With r2SCAN+rVV10, we obtain for Y4NiTe2Se (P2/m) an elastic modulus c11 of 113 GPa, an elastic modulus c12 of 37.3 GPa, an elastic modulus c13 of 43.9 GPa, an elastic modulus c22 of 119 GPa, an elastic modulus c23 of 49.0 GPa and an elastic modulus c33 of 109 GPa. With r²SCAN, we obtain for HfNi4Al (F-43m) an elastic modulus c11 of 277 GPa, an elastic modulus c12 of 156 GPa and an elastic modulus c44 of 97.8 GPa. Calculations on AuTa2Se6 (C2/m) with r2SCAN+rVV10 yield an elastic modulus c11 of 40.3 GPa, an elastic modulus c12 of 11.1 GPa, an elastic modulus c13 of 18.1 GPa, an elastic modulus c22 of 149 GPa, an elastic modulus c23 of 28.5 GPa and an elastic modulus c33 of 135 GPa. With r2SCAN+rVV10, we obtain for Y2Sc3Sb2 (C2/m) an elastic modulus c11 of 115 GPa, an elastic modulus c12 of 55.4 GPa, an elastic modulus c13 of 37.0 GPa, an elastic modulus c22 of 113 GPa, an elastic modulus c23 of 47.8 GPa and an elastic modulus c33 of 127 GPa. With r2SCAN+rVV10, we obtain for zinc blende GaBi an elastic modulus c11 of 67.1 GPa, an elastic modulus c12 of 33.9 GPa and an elastic modulus c44 of 31.8 GPa. Calculations on Ca3In2Al (Cmmm) with r²SCAN yield an elastic modulus c44 of 43.5 GPa, an elastic modulus c55 of 43.7 GPa and an elastic modulus c66 of 8.9 GPa. With r2SCAN+rVV10, we obtain for RbHf2Br9 (P2/c) an elastic modulus c44 of 7.6 GPa, an elastic modulus c55 of 12.3 GPa, an elastic modulus c66 of 6.6 GPa, an elastic modulus c15 of 2.1 GPa, an elastic modulus c25 of 0.0 GPa and an elastic modulus c35 of 2.1 GPa. With r2SCAN+U, we obtain for CoAuF5 (C2/c) (remark: elastically unstable) an elastic modulus c44 of 0.3 GPa, an elastic modulus c55 of 12.7 GPa, an elastic modulus c66 of 10.5 GPa, an elastic modulus c15 of -10.4 GPa, an elastic modulus c25 of 12.0 GPa and an elastic modulus c35 of -14.8 GPa. Calculations on Y8SiSe3S3 (R-3m) with r²SCAN yield an elastic modulus c11 of 140 GPa, an elastic modulus c12 of 42.0 GPa, an elastic modulus c13 of 52.5 GPa, an elastic modulus c33 of 124 GPa, an elastic modulus c44 of 57.8 GPa and an elastic modulus c14 of -16.0 GPa. With r²SCAN, we obtain for Ca3Ni4Ge2 (C2/m) an elastic modulus c11 of 110 GPa, an elastic modulus c12 of 38.6 GPa, an elastic modulus c13 of 44.9 GPa, an elastic modulus c22 of 180 GPa, an elastic modulus c23 of 60.9 GPa and an elastic modulus c33 of 133 GPa. With r²SCAN, we obtain for Y3Au2Al7 (R-3m) an elastic modulus c11 of 177 GPa, an elastic modulus c12 of 45.3 GPa, an elastic modulus c13 of 61.6 GPa, an elastic modulus c33 of 199 GPa, an elastic modulus c44 of 63.6 GPa and an elastic modulus c14 of -4.0 GPa. Calculations on Ba2NiPdIn4 (Amm2) with r²SCAN yield an elastic modulus c11 of 85.4 GPa, an elastic modulus c12 of 44.5 GPa, an elastic modulus c13 of 28.2 GPa, an elastic modulus c22 of 89.5 GPa, an elastic modulus c23 of 35.2 GPa and an elastic modulus c33 of 48.9 GPa. Calculations on YCoAl4 (Pmma) with r²SCAN yield an elastic modulus c11 of 172 GPa, an elastic modulus c12 of 72.4 GPa, an elastic modulus c13 of 52.6 GPa, an elastic modulus c22 of 206 GPa, an elastic modulus c23 of 56.2 GPa and an elastic modulus c33 of 199 GPa. Calculations on TaMn3Rh4 (P4/mmm) with r²SCAN yield an elastic modulus c11 of 341 GPa, an elastic modulus c12 of 107 GPa, an elastic modulus c13 of 150 GPa, an elastic modulus c33 of 278 GPa, an elastic modulus c44 of 112 GPa and an elastic modulus c66 of 75.8 GPa. With r²SCAN, we obtain for SbB3O6 (C2) an elastic modulus c44 of 21.5 GPa, an elastic modulus c55 of 84.5 GPa, an elastic modulus c66 of 79.4 GPa, an elastic modulus c15 of -53.5 GPa, an elastic modulus c25 of 13.4 GPa and an elastic modulus c35 of -47.8 GPa. With r²SCAN, we obtain for Sr3Ag3Al (C2/m) an elastic modulus c46 of 3.4 GPa. With r²SCAN, we obtain for alpha-CsSO2F an elastic modulus c11 of 19.1 GPa, an elastic modulus c12 of 13.5 GPa, an elastic modulus c13 of 11.1 GPa, an elastic modulus c22 of 28.3 GPa, an elastic modulus c23 of 12.4 GPa and an elastic modulus c33 of 26.1 GPa. Calculations on ZnInF6 (R-3) with r²SCAN yield an elastic modulus c11 of 49.6 GPa, an elastic modulus c12 of -3.5 GPa, an elastic modulus c13 of 27.9 GPa, an elastic modulus c33 of 81.3 GPa, an elastic modulus c44 of 43.1 GPa and an elastic modulus c14 of -20.1 GPa. Calculations on Zr6Al7 (R-3m) with r²SCAN yield an elastic modulus c11 of 240 GPa, an elastic modulus c12 of 44.4 GPa, an elastic modulus c13 of 63.3 GPa, an elastic modulus c33 of 218 GPa, an elastic modulus c44 of 89.1 GPa and an elastic modulus c14 of -3.2 GPa. With r²SCAN, we obtain for Bi2CuSbO6 (P21/c) an elastic modulus c11 of 77.0 GPa, an elastic modulus c12 of 22.7 GPa, an elastic modulus c13 of 66.4 GPa, an elastic modulus c22 of 148 GPa, an elastic modulus c23 of 99.3 GPa and an elastic modulus c33 of 228 GPa. Calculations on Fe5Co2 (P-1) with r²SCAN yield an elastic modulus c45 of 17.5 GPa, an elastic modulus c46 of -28.4 GPa and an elastic modulus c56 of -0.2 GPa. With r²SCAN, we obtain for brannerite-type CuV2O6 (C2/m) (remark: elastically unstable) an elastic modulus c46 of -66.3 GPa. Calculations on LiMnO4 (Cmcm) with r²SCAN yield an elastic modulus c44 of 22.9 GPa, an elastic modulus c55 of 27.1 GPa and an elastic modulus c66 of 20.1 GPa. Calculations on La3Y5O12 (P1) with r²SCAN yield an elastic modulus c45 of 8.5 GPa, an elastic modulus c46 of 0.2 GPa and an elastic modulus c56 of 0.2 GPa. With r²SCAN, we obtain for GaBF4 (Pnma) an elastic modulus c11 of 20.8 GPa, an elastic modulus c12 of 16.4 GPa, an elastic modulus c13 of 3.5 GPa, an elastic modulus c22 of 26.9 GPa, an elastic modulus c23 of 5.6 GPa and an elastic modulus c33 of 20.5 GPa. Calculations on BaTe3O8 (C2/c) with r²SCAN yield an elastic modulus c11 of 58.1 GPa, an elastic modulus c12 of 18.5 GPa, an elastic modulus c13 of 20.8 GPa, an elastic modulus c22 of 49.1 GPa, an elastic modulus c23 of 30.2 GPa and an elastic modulus c33 of 143 GPa. Calculations on Zr2Au3Al2 (C2/m) with r²SCAN yield an elastic modulus c46 of -0.3 GPa. With r2SCAN+rVV10, we obtain for BiInS2 (P2_1/m) an elastic modulus c44 of 20.6 GPa, an elastic modulus c55 of 17.4 GPa, an elastic modulus c66 of 21.2 GPa, an elastic modulus c15 of -10.1 GPa, an elastic modulus c25 of 3.0 GPa and an elastic modulus c35 of -7.5 GPa. With r2SCAN+rVV10, we obtain for LaAgSe2 (P212121) an elastic modulus c44 of 25.1 GPa, an elastic modulus c55 of 22.1 GPa and an elastic modulus c66 of 20.1 GPa. Calculations on Sr2BiSb2 (Immm) with r2SCAN+rVV10 yield an elastic modulus c11 of 69.9 GPa, an elastic modulus c12 of 40.4 GPa, an elastic modulus c13 of 24.5 GPa, an elastic modulus c22 of 85.6 GPa, an elastic modulus c23 of 9.8 GPa and an elastic modulus c33 of 83.1 GPa. With r2SCAN+U, we obtain for NiFeTa4O12 (Cmmm) an elastic modulus c11 of 421 GPa, an elastic modulus c12 of 29.2 GPa, an elastic modulus c13 of 148 GPa, an elastic modulus c22 of 411 GPa, an elastic modulus c23 of 159 GPa and an elastic modulus c33 of 381 GPa. Calculations on MgRh3C (Pm-3m) with r²SCAN yield an elastic modulus c11 of 405 GPa, an elastic modulus c12 of 125 GPa and an elastic modulus c44 of 84.4 GPa.